Crystal; Symmetry; Theory; Remark; Result
AgCu; P4/mmm; EAM (force field); doubtful: it relaxed to a cell whose proportions differ from the given one's by over 8%; volume of the conventional unit cell (2 atoms) 29.26 Å³
caesium cadmium triiodide (CsCdI3); Pm-3m; MS2; -; "volume of the conventional unit cell (Z = 1) 211.4 Å³; volume per atom 42.28 Å³"
Ac2Na3NdTe6; C2/m; r²SCAN+rVV10; -; "volume of the conventional unit cell 844.3 Å³; number of atoms in the cell 24"
costibite cobalt sulfoantimonide; Pmn21; PET-OMat-S (machine-learned potential); -; volume of the conventional unit cell (6 atoms) 103.2 Å³
monoclinic Cu2SiS3; Cc; r2SCAN; -; volume of the conventional unit cell (24 atoms) 417.4 Å³
Ag3Ba3InTe6; Cmc21; r²SCAN+rVV10; -; volume of the conventional unit cell (Z = 4) 1712 Å³
Ca2Pd2Sn; C2/c; r2SCAN; -; volume of the conventional unit cell (Z = 4) 456.6 Å³
Cu4Ni2Y; I4/mmm; MACE-MPA-0 (machine-learned potential); -; "volume of the conventional unit cell (14 atoms) 195.2 Å³; volume per atom 13.95 Å³"
Ga2Ir4MgV; P4/mmm; BEEF-vdW; -; "volume of the conventional unit cell 115.3 Å³; number of atoms in the cell 8"
MgZrCo4; F-43m; MS0; -; "volume of the conventional unit cell 318.3 Å³; number of atoms in the cell 24"
AgScSe2; P212121; MACE-MPA-0+D3(BJ) (machine-learned potential); -; volume of the conventional unit cell (Z = 4) 341.5 Å³
Br2Cl2Na2Zn; Cmmm; PBEsol; -; "volume of the conventional unit cell 350.4 Å³; number of formula units Z 2"
CuNCO; Cmcm; r²SCAN+D3(BJ); -; "volume of the conventional unit cell 196.7 Å³; number of formula units Z 4"
CdHfN2; P3m1; HSE06; -; "volume of the conventional unit cell (Z = 1) 54.44 Å³; volume per atom 13.61 Å³"
palladium (Pd); Fm-3m; GFN1-xTB (tight binding); -; volume of the conventional unit cell (4 atoms) 63.32 Å³
MnCoRhSb; F-43m; r2SCAN; -; "volume of the conventional unit cell 234.7 Å³; number of formula units Z 4"